Computed values

At the r²SCAN with spin-orbit coupling level, MgHg2Te3 [Imm2] shows a band gap with spin-orbit coupling in r2SCAN of 0.41 eV. According to DFT (r2SCAN), InTi3S6 [R-3, no. 148] has a unscreened plasma energy of free electrons of 2.17 eV, a least unscreened plasma energy over polarisations of 0.72 eV, a lowest plasmon of 0.72 eV, a width of clear window above plasmon of 0.11 eV, a sunlight absorbed by an opaque piece of 67 % and a daylight through a 10 nm film of 51 %. At the r²SCAN+U level, CrPaAsO6 [P-31c, no. 163] shows a volume of 12 Å³ per atom. According to MACE-MPA-0 (machine-learned potential), BaPb2Sc4O9 [R-3m, no. 166] has a formation energy of -2.9 eV per atom. At the r²SCAN+U+rVV10 shifted to the HSE06 gap level, C7H11NNiO8 [P-1, no. 2] shows a refractive index at 589 nm (at 45° from c) of 1.48, a refractive index at 589 nm (at 39° from b) of 1.82 and a refractive index at 589 nm (at 38° from a) of 1.84. At the DFT (r2SCAN) level, L12 FeNi3 [Pm-3m] shows a mean Bader charge (Fe) of 0.52 e and a mean Bader charge (Ni) of -0.17 e. At the r²SCAN+U level, MnFe3V2(PO4)6 [P1, no. 1] shows an electrons per atom (filled shells, Mn 3d) of 4.9, a band centre from the valence band top (filled shells, Mn 3d) of -3.59 eV, an electrons per atom (filled shells, Fe 3d) of 5.6, a band centre from the valence band top (filled shells, Fe 3d) of -6.19 eV, an electrons per atom (filled shells, V 3d) of 3.0 and a band centre from the valence band top (filled shells, V 3d) of -2.11 eV. According to rev-vdW-DF2, MgIrCuAl [F-43m, no. 216] has a density of states within about 0.2 eV of the Fermi level of 0.352 states/eV per atom, a mean Fermi velocity of 8.152 10⁵ m/s, a shear modulus (Hill average) of 47.11 GPa, a Young's modulus (Hill average) of 127.3 GPa, an elastic constant C11 of 165.5 GPa and an elastic constant C12 of 131.2 GPa. According to r²SCAN+rVV10, C12H10N4O3 [P-1, no. 2] has an energy above hull of 306 meV/atom, a cohesive energy of 5.08 eV/atom and a density of 1.58 g/cm³. According to hybrid DFT (HSE06), ordered In0.75Al0.25As [R3m, no. 160] (under uniaxial strain of +1.6% in the [11-20] direction) has a calculated band gap of 0.7 eV. At the DFT-PBEsol level, CrPd3 [I4/mmm] shows a lattice constant a of 3.845 Å, a lattice constant c of 15.27 Å, a density of 10.93 g/cm³, a mean distance to the nearest neighbour of 2.702 Å, a shortest distance from Pd to its first shell of neighbours of 2.698 Å and a longest distance from Pd to its first shell of neighbours of 2.720 Å. At the DFT (r2SCAN) level, NbMnB4 [P6/mmm, no. 191] shows an interband ε2 (0.5 eV) of 34, an interband ε2 (0.75 eV) of 22, an interband ε2 (1 eV) of 25, an interband ε2 (1.25 eV) of 22, an interband ε2 (1.5 eV) of 23 and an interband ε2 (2 eV) of 20. According to PET-MAD-S 1.6 (machine-learned potential), CaMgAu2 [P4/mmm, no. 123] has an elastic constant C44 of 31.72 GPa, a Poisson's ratio (Hill average) of 0.327, a longitudinal speed of sound in a polycrystal of 3.286 km/s, a transverse speed of sound in a polycrystal of 1.668 km/s and an elastic Debye temperature of 202.9 K. According to r²SCAN+rVV10, LaYSb [P4/nmm] has a states at the Fermi level per eV per atom of its element (La 5d) of 0.96, a states at the Fermi level per eV per atom of its element (La 4f) of 0.073, a states at the Fermi level per eV per atom of its element (Y 4d) of 0.91, a states at the Fermi level per eV per atom of its element (Sb 5s) of 0.008 and a states at the Fermi level per eV per atom of its element (Sb 5p) of 0.098. At the r²SCAN+rVV10 level, Ra2As(01-12) [P-3m1, no. 164] shows a surface energy of 0.3 J/m². At the r²SCAN with hybrid band edges level, amorphous AlPO4 on 4H-SiC (remark: a learned potential made the glass) shows a hole barrier of 2.503 eV.